Ca4Bi4O8IBrCl2 (#8) | optB88-vdW (remark: doubtful: it includes the strain energy of another functional's geometry) | energy relative to the composition-weighted average of Ca4Bi4O8IBr3 and Ca4Bi4O8ICl3 in their Cm forms 1.970 meV/atom